{"compound": "BaTiMnAs2O", "space_group": "Pmmm", "method": "r2SCAN meta-GGA", "min. optical phonon freq. at Γ (imag. as negative) [cm^-1]": 70.33}